Within DFT-r2SCAN, Ag₂HgSiSeS₃ (space group #8) is found to have a NN Si–S separation of 2.13 Å, a NN Si–Se separation of 2.30 Å, a NN Ag–S separation of 2.52 Å and a NN Hg–Se separation of 2.62 Å.

Sr₆RhN (space group #12) was studied in r²SCAN+rVV10, where its NN Sr–N separation equals 2.64 Å and its NN Sr–Rh separation equals 2.89 Å.

Within r²SCAN+rVV10, Ba₅Cd₂As₄O₂ (space group #12) is found to have an As–As nearest-neighbor distance of 2.51 Å, a NN Ba–O separation of 2.56 Å and a NN Cd–As separation of 2.73 Å.

Within r²SCAN+rVV10, RbCuCdSe₂ (space group #67) is found to have a NN Cu–Se separation of 2.26 Å, a NN Cd–Se separation of 2.70 Å and a NN Rb–Se separation of 3.48 Å.

Ti₃Au₄ (space group #139) was studied in DFT-r2SCAN, where its NN Ti–Au separation equals 2.74 Å.

Within DFT-r2SCAN, Na₁₅Sn₄ (space group #220) is found to have a NN Na–Sn separation of 3.20 Å and a Na–Na nearest-neighbor distance of 3.29 Å.

Within DFT-r2SCAN, SrAuAs₂ (space group #63) is found to have a NN Au–As separation of 2.56 Å and a NN Sr–As separation of 3.21 Å.

Within DFT-r2SCAN, RaRh₂O₆ (space group #162) is found to have a NN Rh–O separation of 1.94 Å and a NN Ra–O separation of 2.75 Å.